Computed values

crystal & space group & experiment & method & result \\
\hline
MgMn2Bi2 & P42/nnm & - & r2SCAN+rVV10 & density 6.51 g/cm³; energy above competing phases 224 meV/atom; cohesive energy 2.67 eV/atom; states at Fermi level 0.07 per eV per atom \\
orthorhombic UFe2SiC & Cmcm & - & r²SCAN & density 9.50 g/cm³; energy above competing phases -16 meV/atom; cohesive energy 5.72 eV/atom; states at Fermi level 0.66 per eV per atom \\
monoclinic TiW3P4 & Pm & - & r²SCAN & density 10.17 g/cm³; energy above competing phases 35 meV/atom; cohesive energy 5.88 eV/atom; states at Fermi level 0.51 per eV per atom \\
monoclinic Sb2O2(CO3) & Cc & - & r2SCAN+rVV10 & density 4.71 g/cm³; cohesive energy 4.82 eV/atom \\
CrSe2 & Pnnm & - & r²SCAN & density 5.92 g/cm³; energy above competing phases 40 meV/atom; cohesive energy 3.50 eV/atom; states at Fermi level 0.13 per eV per atom \\
orthorhombic Pt4CuAl3 & Cmmm & - & GGA-PBE & density 13.35 g/cm³; cohesive energy 5.36 eV/atom; states at Fermi level 0.22 per eV per atom \\
hexagonal Mg(OH)Cl & P6_3mc & - & r2SCAN+D3 & density 2.55 g/cm³; energy above competing phases -22 meV/atom \\
triclinic Cs3NiO2(O2)2 & P-1 & - & r2SCAN+U & density 4.06 g/cm³; energy above competing phases 16 meV/atom \\
tetragonal NdMg2Si2 & P4/mmm & - & GGA-PBE & density 3.92 g/cm³; energy above competing phases -10 meV/atom; states at Fermi level 0.30 per eV per atom \\
orthorhombic Si7B6O23 & Ima2 & - & r²SCAN & density 1.21 g/cm³; energy above competing phases 41 meV/atom; cohesive energy 6.54 eV/atom \\
Sr2Ir2CuSi3 & Amm2 & - & r²SCAN & density 7.77 g/cm³; cohesive energy 5.19 eV/atom; states at Fermi level 0.42 per eV per atom \\
trigonal SrMn5O6 & P31m & - & PBE+U & density 4.23 g/cm³ \\
hexagonal AlF3 & P-62c & AlF3 (R-3c): density = 3.2 g/cm³, cohesive energy = 510 kcal/mol (298 K) & r²SCAN & density 3.02 g/cm³; energy above competing phases 133 meV/atom; cohesive energy 5.29 eV/atom \\
tetragonal KLiS & P4/nmm & - & r2SCAN+rVV10 & density 2.04 g/cm³; energy above competing phases -51 meV/atom; cohesive energy 3.32 eV/atom \\
orthorhombic BaSiO3 & Pnma & BaSiO3 (P212121): density = 4.44 g/cm³ & r²SCAN & density 4.41 g/cm³; cohesive energy 6.27 eV/atom \\
rhombohedral K7SbS6 & R3 & - & r²SCAN & density 2.09 g/cm³; energy above competing phases 74 meV/atom; cohesive energy 2.97 eV/atom \\
Na2CdTiS4 & I-4 & - & r2SCAN+rVV10 & density 2.74 g/cm³; energy above competing phases 80 meV/atom; cohesive energy 3.86 eV/atom \\
hexagonal Zr2NiAs2 & P6_3/mmc & - & r2SCAN+rVV10 & density 7.48 g/cm³; energy above competing phases -31 meV/atom; cohesive energy 5.76 eV/atom; states at Fermi level 0.16 per eV per atom \\
monoclinic Si2PF11 & Cm & - & r2SCAN+rVV10 & density 2.28 g/cm³; energy above competing phases 17 meV/atom; cohesive energy 4.78 eV/atom \\
tetragonal KAcSn2O6 & I-42m & - & r²SCAN & density 7.34 g/cm³; cohesive energy 5.15 eV/atom \\
orthorhombic Ba2TiO4 & Fmm2 & Ba2TiO4 (P21/c): density = 5.3 g/cm³ (pycnometric) & r²SCAN & density 5.96 g/cm³; energy above competing phases 15 meV/atom; cohesive energy 6.15 eV/atom \\
HfTa2Ir3Ge3 & Imm2 & - & GGA-PBE & density 13.23 g/cm³; energy above competing phases 50 meV/atom; cohesive energy 6.83 eV/atom; states at Fermi level 0.86 per eV per atom \\
hexagonal HgTaS2 & P-6m2 & - & r²SCAN & density 8.20 g/cm³; cohesive energy 4.47 eV/atom; states at Fermi level 0.55 per eV per atom \\
hexagonal KB3N3F & P-6 & - & r²SCAN & density 2.11 g/cm³; cohesive energy 6.03 eV/atom \\
rhombohedral CaBiF6 & R-3 & - & r²SCAN & density 4.28 g/cm³; energy above competing phases 91 meV/atom; cohesive energy 4.12 eV/atom \\
Ag2SnSiSe4 & I222 & - & r2SCAN+rVV10 & density 5.84 g/cm³; energy above competing phases 55 meV/atom; cohesive energy 3.49 eV/atom \\
orthorhombic AgMgN & Fddd & - & r2SCAN+rVV10 & density 6.15 g/cm³; energy above competing phases 300 meV/atom; cohesive energy 3.50 eV/atom \\
trigonal Ga5As3Te3 & P31m & - & GGA-PBE & density 5.24 g/cm³; energy above competing phases 43 meV/atom; cohesive energy 2.96 eV/atom \\
GdMg2 & P6/mmm & - & GGA-PBE & density 4.30 g/cm³; energy above competing phases 13 meV/atom; cohesive energy 2.31 eV/atom; states at Fermi level 0.76 per eV per atom \\
tetragonal RhAl5 & I4/mcm & - & GGA-PBE & density 3.94 g/cm³; energy above competing phases 21 meV/atom; cohesive energy 4.25 eV/atom; states at Fermi level 0.37 per eV per atom \\
tetragonal La6Co13Sb & I4/mcm & - & r²SCAN & density 7.54 g/cm³; energy above competing phases 16 meV/atom; cohesive energy 4.56 eV/atom; states at Fermi level 0.70 per eV per atom \\
tetragonal SrGa2Sn2 & I4/mmm & - & r²SCAN & density 5.78 g/cm³; cohesive energy 3.11 eV/atom; states at Fermi level 0.349 per eV per atom \\